First-principles data

We ran r²SCAN on ilmenite-type lithium tantalate and found that its frequency of the strongest IR mode is 263 cm⁻¹, its infrared intensity IIR of the strongest IR-active phonon is 1686 km/mol, its sum of infrared (IR) band intensities is 4757 km/mol and its maximum polar LO phonon wavenumber is 803 cm⁻¹. We ran r²SCAN on the potassium sodium hydride KNa2H3 [P-3m1] and found that its potassium 3p occupation number per atom is 6.0, its normalized first moment of the occupied K 3p projected density of states about the VBM is -13.05 eV, its hydrogen 1s occupation number per atom is 1.6 and its normalized first moment of the occupied H 1s projected density of states about the VBM is -0.60 eV.